{"compound": "MnWO4", "space_group": "P2/c", "method": "HSE06", "net moment [μB/atom]": 0.0}
{"compound": "Ni(NH3)4(NO2)2", "space_group": "C2/m", "method": "r²SCAN+U+rVV10", "volume [Å³/atom]": 8}